Computed values

Within r2SCAN+U+rVV10, RbCuMoBr6 (space group C2) is found to have a me* (DOS) of 15 m_0, a Nc at 300 K of 1.4e+21 cm^-3, a separation between the lowest conduction band and the next one of the same spin of 2.35 eV, an effective mass of holes of 19 m_0, a DOS effective mass m*_DOS (holes) of 12 m_0 and a valence band effective density of states Nv at 300 K of 9.9e+20 cm^-3.
C4H6CoO6 (space group P2_1/c, No. 14) was studied in r2SCAN+U+rVV10 (remark: without LO-TO splitting), where its maximum zone-center phonon frequency (no LO-TO splitting) equals 3189 cm-1.
The neutral point defect V_Te in SmTe3 (space group Cmcm, No. 63) (4c site (0, 0.93, 0.25), under Te-rich conditions) was studied in r2SCAN+rVV10, where its ΔEf without atomic relaxation equals 0.87 eV.
Within PBEsol, GaAl2BN4 (space group I-4, No. 82) is found to have a K0 of 231 GPa.
Within HSE06 + SOC, Ca3W2N6 (space group I4/mmm, No. 139) is found to have an undoped electrical conductivity over relaxation time at 300 K of 83 ×10¹⁸ per Ω m s, an undoped electrical conductivity over relaxation time at 600 K of 84 ×10¹⁸ per Ω m s and an undoped electrical conductivity over relaxation time at 900 K of 85 ×10¹⁸ per Ω m s.
The (110) surface of Ag2CuAsS4 (space group I-4) (ending in half a plane of AgCu over S, from the bulk band edges) was studied in r²SCAN, where its surface electron affinity equals 4.95 eV.
Within r²SCAN, BaSi (space group Cmcm, No. 63) is found to have an rms Fermi velocity of 0.36 ×10⁶ m/s, a spin-summed density of states at the Fermi energy of 0.26 per eV per atom, an electron-phonon coupling strength of 0.16, a λtr of 0.19, a phonon energy at 50% of the integrated transport EPC strength λtr of 20 meV and an energy below which phonons contribute half of the electrical resistivity at 77 K of 11 meV.
Fe2HfSb (space group P63/mmc) was studied in r²SCAN, where its NN Fe–Fe separation equals 2.39 Å, its minimum iron–antimony bond distance d_min equals 2.62 Å and its minimum iron–hafnium bond distance d_min equals 2.76 Å.
InAl3N3P (space group P3m1, No. 156) was studied in r2SCAN+D4 (remark: doubtful: it includes the strain energy of another functional's geometry), where its formation energy per atom equals -0.84 eV/atom.
Within HSE06, a (11-20) thin film of Co2NiSi3 (t_film ≈ 8 Å, surface ∥ parent {110}_cubic, outermost Co → Pd) is found to have a calculated Eg of 0.00 eV.
Within r²SCAN, Mn4GaC2 (space group Cmcm, No. 63) is found to have a saturation magnetization of 1.52 T and a spin polarization at the Fermi level of -5 %.
Within r2SCAN+rVV10, LaAuSe (space group P4/nmm) is found to have a G of 19.5 GPa, an E of 53.9 GPa, a Poisson's ratio ν of 0.38, a density of 9.07 g/cm³, a hydrostatic bulk modulus of 76.5 GPa and a universal anisotropy index (5G_V/GR + KV/KR − 6) of 1.3.